## B2 CoFe (Pm-3m), -3% biaxial strain in the (111) plane
DFT-PBEsol results
frequency of the lowest Γ-point optical mode (negative values denote imaginary frequencies): 243.8 cm^-1

## DyAu2Si2 (I4/mmm)
DFT-r2SCAN results
superconducting energy gap in the absence of 4f moments: 0.036 meV
London penetration depth λL without 4f magnetic moments: 46 nm
SC coherence length (4f electrons treated as nonmagnetic): 3600 nm
γ (with electron-phonon mass enhancement): 4.0 mJ/(K² mol of formula units)
D(EF) including both spins: 0.24 per eV per atom
ωp: 5.1 eV

## Sc(C2N3)(CN2) (Pmma)
r²SCAN+rVV10 results
volumetric mass density: 1.67 g/cm3
energy relative to the most stable decomposition products: 209 meV/atom
atomization energy per atom: 6.05 eV per atom

## YbTiF6 (P-1)
r²SCAN+U results
net magnetization: 0.00 μB per atom

## KHIBr (Pm)
r²SCAN+rVV10 shifted to the HSE06 gap results
long-wavelength limit of the optical refractive index n∞: 1.69
high-frequency dielectric constant: 2.87
real refractive index (589 nm): 1.74
optical birefringence (λ → ∞): 0.286
birefringence Δn at 589 nm: 0.327
constringence: 24

## MgZn4Se5 (I-4)
DFT-r2SCAN results
theoretical smallest direct band-gap energy Eg,dir: 2.15 eV

## Ba2Pd6BP (R-3m)
DFT-r2SCAN results
elastic shear modulus: 21.8 GPa
E: 61.1 GPa
Poisson coefficient: 0.40
volumetric mass density: 8.36 g/cm3
K: 103 GPa
universal anisotropy index (5G_V/GR + KV/KR − 6): 0.68

## CeSi2 (cerium disilicide) (I41/amd)
DFT-r2SCAN results
nearest-neighbour spacing d(Si–Si): 2.36 Å
nearest-neighbour Ce–Si distance: 3.13 Å

## Ba2CdS2F2 (P-4m2)
r²SCAN shifted to the HSE06 gap results
refractive index perpendicular to the c axis at 589 nm: 2.14
refractive index for 589 nm light polarised parallel to the c-axis: 2.08

## Co2PdSiO4 (Fmm2), under biaxial strain of +3% in the (001) plane
DFT-r2SCAN results
a: 6.803 Å
lattice parameter c: 8.154 Å
volumetric mass density: 5.541 g/cm3
mean nearest-neighbor separation: 1.807 Å
min. O–1NN distance: 1.635 Å
maximum first-shell O–neighbour separation r_max: 1.644 Å

## ZrGeF6 (P2/c)
r²SCAN+rVV10 results
elastic stiffness constant C44: 3.7 GPa
elastic stiffness constant C55: 38.7 GPa
elastic stiffness constant C66: 27.3 GPa
elastic stiffness constant C15: -12.9 GPa
elastic stiffness constant C25: -4.4 GPa
elastic stiffness constant C35: -14.4 GPa

## monoclinic As2Se3 (P21/c)
DFT-r2SCAN results
mean ε∞: 9.00
average static dielectric constant: 11.4
mean polar phonon frequency: 21 meV
mean phonon energy: 18 meV
expt.: As2Se3 (amorphous): static permittivity = 9; As2Se3 (phase not stated): electronic permittivity = 8.8 (along c, 300 K)